Compound; Space group; Theory; E_hull [meV/atom]; Cohesive energy of the solid [eV atom⁻¹]; Density of states at the Fermi level [per eV per atom]; Band-structure Sommerfeld coefficient γ_band [mJ/(mol K²)]; Density [g/cm3]; Heat of formation with spin-orbit effects included [eV atom⁻¹]
tetragonal Sc4PtGa3; P4/mmm; r²SCAN; 47; 4.60; 0.36; 6.72; 6.58; -0.808